DFT results

Within r2SCAN, Hf$_2$CrPd (P4/mmm, #123) is found to have an unsigned on-site spin magnetic moment (Hf, w/ SOC) of 0.20 Bohr magnetons, an unsigned on-site spin magnetic moment (Cr, w/ SOC) of 1.72 Bohr magnetons and a total spin mag. moment incl. SO coupling of 1.08 μB per formula unit. glassy Al$_{0.51}$Si$_{0.49}$O$_{1.75}$ was studied in r²SCAN+rVV10 (remark: a learned potential made the glass), where its harmonic c$_V$ at 500 K equals 0.992 J/g·K and its harmonic c$_V$ at 600 K equals 1.05 J/g·K.